Calculated properties

crystal & space group & method & result \\
\hline
Sc2Co5NiB4 & Cmmm & r2SCAN+rVV10 & unit-cell volume (24 atoms) 239.9 Å³ \\
TiMoGe4 & C2/m & DFT-r2SCAN & unit-cell volume 185.6 Å³; number of formula units Z 2; volume per atom 15.47 Å³ \\
B-alpha SnCsI3 & - & DFT-r2SCAN & unit-cell volume (Z = 1) 243.3 Å³; volume per atom 48.66 Å³ \\
InSc4N2S & P-6m2, no. 187 & DFT-PBEsol & unit-cell volume 123.0 Å³; number of atoms in the cell 8 \\
CuAu-ordered Ga0.5Al0.5As & P-4m2, no. 115 & SCAN+rVV10 & unit-cell volume (4 atoms) 90.58 Å³ \\
ideal β-cristobalite GeO2 & Fd-3m, no. 227 & r2SCAN+rVV10 & unit-cell volume 494.9 Å³; number of atoms in the cell 24 \\
PdBrCl & P21/m, no. 11 & r2SCAN+rVV10 & unit-cell volume (Z = 2) 148.6 Å³ \\
HgCdS2 & P-4m2, no. 115 & Stillinger-Weber (force field) & unit-cell volume 99.94 Å³; number of formula units Z 1 \\
CuNiRhHf & Pmmm, no. 47 & r2SCAN+rVV10 & unit-cell volume 54.62 Å³; number of atoms in the cell 4 \\
Al2LaNdSi2 & Imm2, no. 44 & DFT-PBE & unit-cell volume (Z = 2) 268.7 Å³ \\
NbTi5Te8 & Pm, no. 6 & DFT-PBEsol & unit-cell volume 321.3 Å³; number of formula units Z 1 \\
ZnCd3O4 & Pm-3m & DFT-PBE & unit-cell volume 102.4 Å³; number of atoms in the cell 8 \\
NiRhHf2 & P4/mmm, no. 123 & PET-OMat-S (machine-learned potential) & unit-cell volume 66.91 Å³; number of formula units Z 1; volume per atom 16.73 Å³ \\
CaRbSbCl6 & P312, no. 149 & DFT-r2SCAN & unit-cell volume (9 atoms) 307.0 Å³ \\
TiPd7 & I4/mmm & DFT-r2SCAN & unit-cell volume (Z = 2) 237.8 Å³ \\
Ag3Mg2La & P4/mmm, no. 123 & DFT-r2SCAN & unit-cell volume 124.8 Å³; number of formula units Z 1 \\